DFT results

I6K2Pd (I4/mmm) / r2SCAN+rVV10 / volume of the conventional unit cell (Z = 2): 670.5 Å³
AuTaTe5W (P2_1/m) / r2SCAN+rVV10 / volume of the conventional unit cell: 1809 Å³ / number of atoms in the cell: 64
ordered Ba0.5Sr0.5Nb2O6 (P2/m) / DFT-r2SCAN / volume of the conventional unit cell: 245.1 Å³ / number of atoms in the cell: 18 / volume per atom: 13.61 Å³
As2HfNa2 (P-3m1) / TPSS / volume of the conventional unit cell: 116.1 Å³ / number of atoms in the cell: 5 / volume per atom: 23.22 Å³
rock salt AmSe / r2SCAN+rVV10 / volume of the conventional unit cell (Z = 4): 215.8 Å³
B2 AuZn (Pm-3m) / CHGNet 0.3.0 (machine-learned potential) / volume of the conventional unit cell (2 atoms): 32.59 Å³ / volume per atom: 16.30 Å³
FeP (Cmcm) / DFT-r2SCAN / volume of the conventional unit cell: 87.28 Å³ / number of formula units Z: 4 / volume per atom: 10.91 Å³
HfZrN2 (P4/mmm) / rev-vdW-DF2 / volume of the conventional unit cell (4 atoms): 47.32 Å³